First-principles data

formula	space group	functional	remark	result
half-Heusler LiInSi	-	DFT (PBEsol)	-	conventional cell volume (12 atoms) 237.9 Å³
Sn6S2SeTe3	C2/m	PET-MAD-S 1.6 (machine-learned potential)	-	unit cell volume (Z = 2) 693.9 Å³
GeSn2	P3m1	SevenNet-0 (machine-learned potential)	-	cell volume 388.3 Å³; number of atoms in the cell 12
Al3Ga3N5P	P1	HSE06 hybrid DFT	-	volume of the unit cell (Z = 1) 145.8 Å³; volume per atom 12.15 Å³
Ba<sub>2</sub>ZrHfO<sub>6</sub>	P4/mmm	DFT (PBEsol)	-	unit cell volume (10 atoms) 145.3 Å³; volume per atom 14.53 Å³
Cs<sub>4</sub>CdSb<sub>2</sub>	R-3m	r2SCAN+rVV10	-	cell volume (hexagonal axes) 1137 Å³; number of formula units Z 3; volume per atom 54.12 Å³
h-magnesium oxide	P6<sub>3</sub>/mmc	MACE-MPA-0 (machine-learned potential)	-	volume of the conventional unit cell 44.95 Å³; number of formula units Z 2; volume per atom 11.24 Å³
CuAg<sub>3</sub>Br<sub>4</sub>	P-43m	GFN1-xTB (tight binding)	-	conventional cell volume 237.1 Å³; number of formula units Z 1
SbOCl<sub>5</sub>	P-1	r2SCAN+D4	-	unit cell volume (14 atoms) 354.5 Å³
rhombohedral Sb	R-3m	r2SCAN meta-GGA	-	cell volume V (hexagonal axes, 6 atoms) 189.5 Å³
CsTi<sub>6</sub>GaSi<sub>9</sub>Te<sub>2</sub>	P-4m2	r2SCAN+rVV10	-	volume of the unit cell 329.7 Å³; number of atoms in the cell 19; volume per atom 17.35 Å³
LaGaSi	P-6m2	DFT-LDA	-	unit cell volume 64.18 Å³; number of atoms in the cell 3
Mg10GeBi	C2	DFT-LDA	-	unit cell volume 518.9 Å³; number of atoms in the cell 24
NbWO<sub>4</sub>	Cmmm	DFT-LDA	-	cell volume V (12 atoms) 133.7 Å³
GaAlP<sub>2</sub>	P-4m2	DFT (PBE)	-	cell volume V 83.46 Å³; number of formula units Z 1; volume per atom 20.87 Å³
Cr<sub>2</sub>InB	P6<sub>3</sub>/mmc	HSE06 hybrid DFT	doubtful	volume of the conventional unit cell 117.8 Å³; number of formula units Z 2
ScIn<sub>2</sub>Al<sub>2</sub>N<sub>5</sub>	R3m	MS2	-	conventional cell volume (hexagonal axes, 30 atoms) 397.9 Å³; volume per atom 13.26 Å³
MnCoGe	Cmcm	r2SCAN meta-GGA	-	volume of the unit cell 152.8 Å³; number of atoms in the cell 12; volume per atom 12.73 Å³
Zr<sub>2</sub>Se	Pnnm	r2SCAN meta-GGA	-	unit-cell volume (36 atoms) 729.7 Å³; volume per atom 20.27 Å³
Zn<sub>2</sub>In<sub>3</sub>VO<sub>9</sub>	Cmcm	HSE06 hybrid DFT	-	unit cell volume (Z = 4) 707.4 Å³
AgHg<sub>2</sub>InSe<sub>4</sub>	Cm	HISS+SOC	-	unit cell volume (Z = 2) 451.4 Å³
hafnium germanate (HfGeO<sub>4</sub>)	P-42<sub>1</sub>m	SevenNet-l3i5 (machine-learned potential)	-	unit cell volume 134.6 Å³; number of atoms in the cell 12; volume per atom 11.22 Å³
PdAl	P2<sub>1</sub>3	r2SCAN meta-GGA	-	unit-cell volume 115.1 Å³; number of atoms in the cell 8; volume per atom 14.39 Å³
corundum-type titanium(III) oxide	R-3c	DFT (PBEsol)	-	cell volume V (hexagonal axes) 307.0 Å³; number of atoms in the cell 30